r2SCAN+U gives the (100) face of Fe(BF4)F (C2/c) (F termination above F and FeBF) a moment within spheres of topmost atoms (Fe) of 3.38 μB. DFT (r2SCAN) predicts that the (001) face of EuMoO4F (P2_1/c) (O termination above F (out of OF), O (out of OF) and Mo) has a moment within spheres of topmost atoms (Eu) of 5.80 μB. DFT (r2SCAN) predicts that the (101) surface of CaFe2As2 (I4/mmm) (ending in As over Fe) has a moment within spheres of topmost atoms (Fe) of 2.89 μB. DFT (r2SCAN) gives the (01-12) face of FeTi2(PO4)3 (R-3c) (a half-occupied layer of Fe termination above O) a moment within spheres of topmost atoms (Fe) of 3.14 μB.